DFT results

## Sb2Se5Sn2 (Cm, No. 8)
PET-OMat-S (machine-learned potential) results
volume of the unit cell: 528.4 Å³
number of atoms in the cell: 18
volume per atom: 29.35 Å³

## inverse Heusler CoFe2Ge
r2SCAN meta-GGA results
unit-cell volume (Z = 4): 184.3 Å³

## GeTa (I41/amd, No. 141)
mBEEF results
unit cell volume: 127.9 Å³
number of formula units Z: 4
volume per atom: 15.99 Å³

## LaNaO6RuTa (F-43m, No. 216)
CHGNet 0.3.0 (machine-learned potential) results
unit-cell volume: 507.9 Å³
number of formula units Z: 4

## AlCa2LiO4 (I-42m, No. 121)
r2SCAN meta-GGA results
volume of the unit cell: 223.5 Å³
number of formula units Z: 2

## Al5C2Ga3O8 (P1, No. 1)
DFT (PBEsol) results
unit cell volume: 233.0 Å³
number of formula units Z: 1

## CrB (chromium monoboride) (Cmcm, No. 63)
r2SCAN meta-GGA results
cell volume V (Z = 4): 65.67 Å³
volume per atom: 8.209 Å³

## Al2Hf4NbTa (Amm2, No. 38)
r2SCAN meta-GGA results
conventional cell volume: 308.3 Å³
number of formula units Z: 2
volume per atom: 19.27 Å³

## Rb3Se4V (I-43m, No. 217)
r2SCAN+rVV10 results
cell volume V (Z = 2): 539.5 Å³
volume per atom: 33.72 Å³

## Li16N8Nb2O (R-3, No. 148)
r2SCAN meta-GGA results
cell volume V (hexagonal axes, 81 atoms): 772.7 Å³

## Ru2WZn (Fm-3m, No. 225)
MACE-MPA-0 (machine-learned potential) results
conventional cell volume (Z = 4): 229.7 Å³
volume per atom: 14.36 Å³

## LiYW2O8 (lithium yttrium tungstate) (I-4, No. 82)
r2SCAN meta-GGA results
volume of the conventional unit cell (24 atoms): 292.3 Å³

## C6H11NSe5 (P1, No. 1)
rVV10 results
cell volume (23 atoms): 292.9 Å³
volume per atom: 12.73 Å³

## LaMg4Zn (P4/mmm, No. 123)
WC results
unit cell volume (Z = 1): 136.7 Å³
volume per atom: 22.78 Å³

## In8P3As4Sb (Pm)
r2SCAN meta-GGA results
cell volume V (16 atoms): 451.4 Å³
volume per atom: 28.21 Å³

## MgSe3Y2 (I4/mmm, No. 139)
PET-OMat-S (machine-learned potential) results
volume of the conventional unit cell (12 atoms): 278.3 Å³

## Mo2CoP (Amm2)
DFT (PBEsol) results
cell volume V: 104.3 Å³
number of formula units Z: 2
volume per atom: 13.04 Å³

## BGa2In2NP4 (Cm, No. 8)
PET-OMAD-S (machine-learned potential) results
cell volume V (20 atoms): 358.7 Å³
volume per atom: 17.94 Å³

## CsIO3 (cesium iodate) (Pmn21, No. 31)
DFT (PBEsol) results
volume of the conventional unit cell: 195.4 Å³
number of atoms in the cell: 10

## WMoCrC3 (P3m1)
r2SCAN meta-GGA results
cell volume V (Z = 1): 58.32 Å³

## GeSi3 (P3m1, No. 156)
DFT-LDA results
unit cell volume: 80.19 Å³
number of formula units Z: 1

## NbVZn4 (F-43m, No. 216)
r2SCAN meta-GGA results
cell volume V: 342.2 Å³
number of formula units Z: 4
volume per atom: 14.26 Å³

## Heusler LiAg2Sn (Fm-3m)
DFT (PBEsol) results
conventional cell volume: 280.8 Å³
number of formula units Z: 4

## PSbSc2 (P63/mmc, No. 194)
r2SCAN meta-GGA results
unit cell volume: 176.1 Å³
number of formula units Z: 2
volume per atom: 22.01 Å³

## Co2B (I4/mcm)
MACE-MPA-0 (machine-learned potential) results
volume of the conventional unit cell (Z = 4): 103.5 Å³

## InGaZnO4 (IGZO) (R3m, No. 160)
PET-OMat-S+D3(BJ) (machine-learned potential) results
cell volume V (hexagonal axes, 21 atoms): 251.0 Å³

## MgMo5Te8 (F-43m, No. 216)
r2SCAN meta-GGA results
unit cell volume: 1500 Å³
number of atoms in the cell: 56
volume per atom: 26.79 Å³

## B2 AgCd
DFT (PBE) results
conventional cell volume: 38.88 Å³
number of atoms in the cell: 2

## AlInN4Sc2 (Cm, No. 8)
DFT (PBE) results
unit-cell volume: 178.9 Å³
number of formula units Z: 2

## MgFe2Al10 (Cmcm)
r2SCAN meta-GGA results
conventional cell volume (Z = 4): 789.4 Å³
volume per atom: 15.18 Å³

## GaAl3N4 (P3m1)
PET-MAD-S 1.6+D3(BJ) (machine-learned potential) results
cell volume: 84.43 Å³
number of formula units Z: 1

## CuRuTi2 (Fm-3m, No. 225)
PET-OMAD-S (machine-learned potential) results
conventional cell volume (16 atoms): 225.7 Å³